formula	space group	method	remark	total spin moment [μB per formula unit]
Sr₂Cu(AsO₄)₂	C2/m	r2SCAN+U	-	0.00
Ac₂Sb₃O₉H₃	Pnma	r2SCAN	-	0.00
BaMnCrO₆	P6₃mc	r2SCAN+U	-	0.00
ScTa₄Fe₅	P4/mmm	r2SCAN	-	0.00
Sm₂O₂Se	P3̄m1	PBEsol+SOC	other calculations of this phase find no net moment	9.93
ZrV₂Te₆	C2/m	r2SCAN+D3(BJ)	-	3.12
NbCo2Ni	P4/mmm	WC	-	0.74
alpha-CsCl	Pm3̄m	r2SCAN+rVV10	-	0.00
CdNiCl₄	C2/m	rVV10	other calculations of this phase find no net moment	2.00
BeAl2VO6	P21/c	r2SCAN+U	the magnetic order is undecided	0.00
MoTe2	C2/m	PBEsol	-	0.00
KLaBiFeO₆	P2₁	r2SCAN+U	-	0.00
VRh	Cmmm	r2SCAN	-	0.00
Ba2V5As5	I4/m	r2SCAN	-	0.00
Ta₂CrMn₈Al	Cm	r2SCAN	-	0.00
NbSn	P6₃/mmc	r2SCAN	-	0.00
MnTa2(P2O7)3	P21/c	r2SCAN+U	the magnetic order is undecided	5.00
Pd₇Au	Fm3̄m	r2SCAN	-	2.21
SnWO4	C2/c	r2SCAN	-	0.00
α-PbO2-type CaCl₂	-	r2SCAN	-	0.00
BeAl2SiN4	I-42m	r2SCAN+rVV10	-	0.00
ThMnCo4	Cmmm	r2SCAN	-	9.17
U3Ir4Ge4	Cm	r2SCAN	-	0.38
Co₄Ni₃Al	P2/m	PBEsol	another spin order may be lower	7.11
Sr₂ErGa₂	P4/mbm	r2SCAN	4f moments left out	0.00
NbInSi	P4/nmm	r2SCAN	-	0.00
RhIn₂	P4/mmm	r2SCAN	-	0.00
NiAs-type MgTe	P6₃/mmc	SCAN	-	0.00
Sn2PO4	C2	r2SCAN+rVV10	-	0.00
NbPtAl	F-43m	r2SCAN	-	0.00
Ba₂CeSbO₆	C2/m	r2SCAN	the magnetic order is undecided	1.0
Ni₇Sn	P6̄m2	GAM	-	3.12